DFT results

r²SCAN run on Bi₂PdTi₄ (space group I4/mcm) finished: g(EF) = 0.65 per eV per atom
r²SCAN run on BaAlGeF (space group P4/nmm) finished: g(EF) = 0.12 per eV per atom
r²SCAN run on Ac₂InLi₃Pb₄ (space group P4̄m2) finished: g(EF) = 0.13 per eV per atom
r²SCAN run on Al₂GeLa₂ (space group Cmcm) finished: g(EF) = 0.40 per eV per atom
r²SCAN run on Hf₂Si (space group P6₃/mmc) finished: g(EF) = 0.26 per eV per atom
r²SCAN run on AlAu₂Ca₂In₃ (space group Cm) finished: g(EF) = 0.28 per eV per atom
r2SCAN+rVV10 run on Nb₂RhS₆ (space group C2/m) finished: g(EF) = 0.22 per eV per atom
r²SCAN run on Cu8Ag (space group Immm) finished: g(EF) = 0.28 per eV per atom
r²SCAN run on CHf₂N (space group R3̄m) finished: g(EF) = 0.22 per eV per atom
r²SCAN run on MgSr (space group C2/m) finished: g(EF) = 0.71 per eV per atom
r²SCAN run on FePt (space group C2/m) finished: g(EF) = 0.65 per eV per atom
r²SCAN run on Pa3Ni4Si4 (space group Immm) finished: g(EF) = 0.76 per eV per atom
r²SCAN run on In₄Pd₃Rh (space group P4/mmm) finished: g(EF) = 0.36 per eV per atom
r²SCAN run on Ca₃Cu₂Ni₂Sb₄ (space group P3̄m1) finished: g(EF) = 0.47 per eV per atom
r²SCAN run on Ga₂MgPd₄Sc (space group P4/mmm) finished: g(EF) = 0.47 per eV per atom
r²SCAN run on Ni₆Y₁₂Zn (space group Im3̄) finished: g(EF) = 1.02 per eV per atom